According to DFT (r2SCAN), NaCaNbO4 (space group No. 63) has an energy offset between the first and second valence bands of 0.21 eV. At the hybrid DFT (HSE06) level, ErCu(TeO3)2Br (space group No. 14) (remark: 4f levels left out) shows a computed bandgap of 3.47 eV.